## BaCaLa2Cu (P4/mmm, #123)
mBEEF results
unit cell volume: 199.7 Å³
number of formula units Z: 1

## CaLa3Fe4C4 (I4mm, #107)
PET-OMat-S (machine-learned potential) results
unit cell volume: 406.8 Å³
number of formula units Z: 2

## Cu3AgCd2Ge2Se4Te4 (P1)
r2SCAN results
unit cell volume: 425.4 Å³
number of atoms in the cell: 16
volume per atom: 26.58 Å³

## Y2Cd2AlGa (Amm2, #38)
PBEsol results
unit cell volume: 262.3 Å³
number of formula units Z: 2

## LiGa(CN2)2 (C2/m, #12)
r2SCAN+D4 results
unit cell volume (Z = 2): 161.4 Å³

## IrF5 (C2/c, #15)
r2SCAN+rVV10 results
unit cell volume (Z = 4): 301.9 Å³

## La2MnNi2 (Immm, #71)
r2SCAN results
unit cell volume (10 atoms): 208.5 Å³
volume per atom: 20.85 Å³

## SrAu3Ga2 (P6/mmm, #191)
AM05 results
unit cell volume (Z = 1): 121.8 Å³

## Co3In3P4 (P21/m)
r2SCAN+rVV10 results
unit cell volume: 654.4 Å³
number of atoms in the cell: 40
volume per atom: 16.36 Å³

## NbSiC2 (P3m1)
PET-OMAD-S (machine-learned potential) results
unit cell volume (12 atoms): 146.2 Å³

## CuAs2O6 (C2/m, #12)
r2SCAN+U results
unit cell volume: 178.2 Å³
number of formula units Z: 2

## CuMn2S3 (Ibam, #72)
r2SCAN results
unit cell volume: 491.0 Å³
number of formula units Z: 4
volume per atom: 20.46 Å³

## Mn4NiGa5 (P4/mmm, #123)
PBEsol results
unit cell volume (10 atoms): 125.8 Å³
volume per atom: 12.58 Å³

## WRu3 (Pm-3m, #221)
MACE-MPA-0 (machine-learned potential) results
unit cell volume (4 atoms): 58.33 Å³

## CuSnAs2 (I-42d)
PBE results
unit cell volume: 395.7 Å³
number of formula units Z: 4

## PbBiO2F (P4/nmm)
r2SCAN results
unit cell volume: 183.9 Å³
number of atoms in the cell: 10

## TiNbFe4 (F-43m)
PBE results
unit cell volume (24 atoms): 310.2 Å³

## PbTi(BO3)2 (R-3, #148)
HSE06 results
unit cell volume (hexagonal axes, 30 atoms): 343.5 Å³

## SrYAuSeTe2 (Cmcm, #63)
PBEsol results
unit cell volume (Z = 4): 655.5 Å³

## CdMn2Te3 (P-3m1, #164)
PBE results
unit cell volume (12 atoms): 307.8 Å³
volume per atom: 25.65 Å³

## Nb8Au (I4/mmm, #139)
PBEsol results
unit cell volume: 314.4 Å³
number of atoms in the cell: 18

## ZrTiVSi6 (Cm, #8)
N12 results
unit cell volume (18 atoms): 255.3 Å³

## diamond (C)
CHGNet 0.3.0 (machine-learned potential) results
unit cell volume (8 atoms): 45.60 Å³

## YCd2AsO6 (R3, #146)
PBEsol results
unit cell volume (hexagonal axes): 361.2 Å³
number of atoms in the cell: 30